When HfTe$_{4}$Cl$_{6}$ in P$\bar{1}$ is calculated with r²SCAN+D4, the net magnetic moment is 0.0 μB/atom. We ran DFT-PBEsol on LiNCO in R3m (remark: doubtful: the cell is unstable against strain in DFT) and found that its elastic constant C11 is 45.46 GPa, its elastic constant C12 is 29.41 GPa, its elastic constant C13 is 14.60 GPa, its elastic constant C33 is 154.2 GPa and its elastic constant C44 is -13.19 GPa. When NiIrZn$_{2}$ in Fm$\bar{3}$m is calculated with DFT-PBEsol, the resistivity at 300 K of a square wire 8 nm wide is 21.5 μΩ cm. We ran DFT-HSE06 on FeV$_{2}$Se$_{4}$ in Cm and found that its volume is 19 Å³/atom.